r²SCAN+rVV10 run on Fm-3m ScS(100) grown on Cmc21 Y3GaO6(110) finished: closest atomic contact across the interface = 2.12 Å, interface dipole potential = 0.983 eV
r2SCAN run on cubic ZrCu (Pm-3m, no. 221) finished: volume magnetization μ0M = 0.26 T, spin polarization at the Fermi level = -3 %
r2SCAN run on cubic CrCoRuGa (F-43m, no. 216) finished: Bader volume averaged over Cr sites = 9.8 Å^3, Bader volume averaged over Co sites = 12.1 Å^3, Bader volume averaged over Ru sites = 16.9 Å^3, Bader volume averaged over Ga sites = 11.4 Å^3
r2SCAN run on SrAg2Zn2 (I4/mmm) finished: electric field gradient Vzz at Sr = -1.12 ×10²¹ V/m², strontium electric field gradient (EFG) asymmetry parameter = 0.00, absolute value of the nuclear quadrupole coupling constant of strontium = 8.29 MHz, Sr NQR frequency ν_NQR (highest line) = 1.38 MHz, electric field gradient Vzz at Ag = 7.36 ×10²¹ V/m², silver electric field gradient (EFG) asymmetry parameter = 0.00
r²SCAN+U run on triclinic lithium vanadium fluorophosphate (LiV(PO4)F) (P-1, no. 2), at 300 K finished: 50% quantile of the κL-weighted phonon frequency distribution = 77 1/cm, 90% quantile of the κL-weighted phonon frequency distribution = 275 1/cm
r2SCAN run on hexagonal La2O3 (P-3m1) finished: density of states effective mass for electrons = 2.9 m_0, effective DOS Nc (T = 300 K) = 1.3e+20 cm⁻³, energy of the next conduction band above the lowest one = 0.80 eV, effective hole mass = 2.4 m_0, DOS effective mass m*_DOS (holes) = 9.9 m_0, Nv at 300 K = 7.8e+20 cm⁻³
PBEsol run on monoclinic IrHgTe4 (P2/m, no. 10) finished: near-Fermi-level density of states (DOS, window half-width ≈ 0.2 eV) = 0.475 states/eV per atom, Voigt–Reuss–Hill shear modulus = 22.97 GPa, modulus of elasticity (Hill average) = 58.43 GPa, Poisson's ratio (Voigt–Reuss–Hill average) = 0.272, polycrystalline P-wave velocity = 2.785 km s⁻¹, aggregate shear-wave velocity VS = 1.559 km s⁻¹
r2SCAN run on orthorhombic Ca2AgSbS4 (Fmm2, no. 42) finished: electric field gradient Vzz at Ag = -4.07 ×10²¹ V/m², silver electric field gradient (EFG) asymmetry parameter = 0.01, electric field gradient Vzz at Ca = 0.71 ×10²¹ V/m², calcium electric field gradient (EFG) asymmetry parameter = 0.02, absolute value of the nuclear quadrupole coupling constant of calcium = 0.699 MHz, Ca NQR frequency ν_NQR (highest line) = 0.150 MHz
r2SCAN run on Ba3Sc2O5Te (P4/mmm), at 300 K finished: median speed of heat-carrying phonons along the highest-κ direction = 2.0 km s⁻¹, median phonon scattering time for heat-carrying modes in the direction of best heat conduction = 7.5 ps
r²SCAN+rVV10 with HSE06 band edges run on monoclinic Rb2(OH)Br (P21/m, no. 11), S_{Br} center finished: ZPL of the conduction-band-to-defect transition (initial charge state 0) = 2.66 eV, lattice relaxation energy for electron capture by the 0 charge state = 0.71 eV, mean energy of the phonons coupled to electron capture by a center of charge 0 = 44 meV, classical barrier for nonradiative electron capture in the 0 charge state = 1.34 eV, luminescence band maximum for radiative capture of an electron by the defect with charge 0 = 1.95 eV, spectral width of the emission at T = 300 K (e⁻ capture, initial q = 0) = 0.50 eV
r2SCAN run on beta-BBO (BBO) finished: min. optical phonon freq. at Γ (imag. as negative) = 54.88 1/cm, ⟨ε∞⟩ = 2.691, directionally averaged long-wavelength refractive index = 1.640, refractive index difference ne − no = -0.117; vs experiment: refractive index = 1.66 (β, single crystal), size of the birefringence = 0.11 (β)
vdW-DF3-opt2 run on β-K3AlF6 (I4/m) finished: heat of formation = -3.33 eV atom⁻¹; vs experiment: K3AlF6 (I41/a): formation enthalpy = -3358.1 kJ/mol
r2SCAN run on monoclinic Bi3OsO7 (P21, no. 4) finished: Weiss temperature = -612 K
r2SCAN run on monoclinic MnFeHfN3 (P21/m, no. 11) finished: maximum local magnetic moment = 3.51 μ_B, volume magnetization μ0M = 0.00 T, absolute value of the spin polarization at EF = 0.00 %, E(lowest non-FM order) − E(FM) = -197 meV per magnetic atom
r²SCAN+rVV10 run on triclinic C22H18 (P-1, no. 2) finished: theoretical smallest valence-to-conduction band separation at the same k-point = 3.33 eV
r2SCAN run on cubic Sc3Ni8Ga4 (Fm-3m, no. 225) finished: Bader volume averaged over Sc sites = 10.5 Å^3, Bader volume averaged over Ni sites = 13.6 Å^3, Bader volume averaged over Ga sites = 15.0 Å^3